Calculated properties

At the r2SCAN+rVV10 level, Sr2SnSe5 [P21212] shows a per-atom electron population of the occupied Sn(5s) states of 1.3, an occupied Sn 5s band centre relative to the VBM of -7.47 eV, a per-atom electron population of the occupied Sn(5p) states of 2.0, a per-atom electron population of the occupied Se(4p) states of 4.8 and an occupied Se 4p band centre relative to the VBM of -1.82 eV.
At the DFT (r2SCAN) level, Ba2Pd5Cu5 [Pmmm] shows a per-atom electron population of the occupied Ba(5p) states of 6.0, a centroid of the occupied Ba 5p PDOS (EF = 0) of -13.10 eV, a per-atom electron population of the occupied Pd(4d) states of 9.6, a centroid of the occupied Pd 4d PDOS (EF = 0) of -2.53 eV, a per-atom electron population of the occupied Cu(3d) states of 9.8 and a centroid of the occupied Cu 3d PDOS (EF = 0) of -2.48 eV.
At the DFT (r2SCAN) level, Na3Sc3SnO8 [R-3m] shows a per-atom electron population of the occupied O(2p) states of 5.1 and an occupied O 2p band centre relative to the VBM of -1.43 eV.
At the r2SCAN+rVV10 level, TlCdTeCl [P3m1] shows a per-atom electron population of the occupied Tl(6s) states of 2.0, an occupied Tl 6s band centre relative to the VBM of -4.13 eV, a per-atom electron population of the occupied Tl(6p) states of 0.9, a per-atom electron population of the occupied Cd(4d) states of 10, an occupied Cd 4d band centre relative to the VBM of -8.02 eV and a per-atom electron population of the occupied Te(5s) states of 1.8.